| Formula | Space group | Case | Functional | Mean electron mass [m_e] | experiment |
|---|---|---|---|---|---|
| In2Al4As5P | P3m1, trigonal | - | TASK | 0.40 | - |
| ThPaV2O8 | I-4, tetragonal | - | r²SCAN+U | 6.30 | - |
| HfSSe | C2/m, monoclinic | sheet, thickness of 3 layers | HSE06+D3(BJ) | 0.36 | - |
| RbPb2YF8 | Pmmm, orthorhombic | - | r²SCAN | 0.58 | - |
| InTaO4 | Cmc21, orthorhombic | - | r²SCAN | 0.49 | - |
| CsMgTiF6 | Imma | - | r²SCAN+U | 9.60 | - |
| AcHgO6I | P312, trigonal | - | AM05 | 0.43 | - |
| GaBN2 | R3m | - | HSE06 | 0.42 | - |
| orthorhombic LaTiO3 | Pnma, orthorhombic | - | r²SCAN+U | 1.70 | - |
| Sr2OsN4 | P21/m, monoclinic | - | r²SCAN | 1.20 | - |
| Sr2MgPuO6 | P21/c, monoclinic | - | r²SCAN | 17.00 | - |
| KAuS5 | Ibam, orthorhombic | - | r²SCAN | 1.00 | - |
| moganite (SiO2) | C2/c, monoclinic | - | r²SCAN | 0.50 | SiO2 (amorphous): electron mass = 0.5 m_e (film, tunnelling effective mass, thermally grown thin oxide, Fowler-Nordheim tunnelling) |
| Na2NdYSe4 | P2/m, monoclinic | - | r²SCAN+rVV10 | 0.54 | - |
| Mo3SeCl7 | Cm, monoclinic | - | r²SCAN+U+rVV10 | 11.00 | - |
| LuYO3 | C2, monoclinic | - | r²SCAN | 0.51 | - |